At the LDA level, MnRh2Al [Fm-3m] shows a cell volume V of 205.8 Å³ and a number of atoms in the cell of 16.
At the HSE06 level, YScAg3 [Cmcm] shows a cell volume V of 422.3 Å³ and a number of formula units Z of 4.
According to r²SCAN, MgGe3Te4 [R3m] has a cell volume V (hexagonal axes, 24 atoms) of 656.4 Å³.
According to r²SCAN, CaBi2TeSe3 [Pm] has a cell volume V of 427.1 Å³ and a number of atoms in the cell of 14.
According to r²SCAN, Sb3S2 [R-3m] has a cell volume V (hexagonal axes, Z = 3) of 394.4 Å³ and a volume per atom of 26.29 Å³.
At the GGA-PBEsol level, Pt2NiAl4 [R-3m] shows a cell volume V (hexagonal axes) of 309.0 Å³ and a number of atoms in the cell of 21.
According to r2SCAN+rVV10, Sr4GaSn3 [Pmm2] has a cell volume V of 267.8 Å³, a number of formula units Z of 1 and a volume per atom of 33.48 Å³.
At the GGA-PBEsol level, TbZn3 [Pnma] shows a cell volume V of 280.8 Å³ and a number of formula units Z of 4.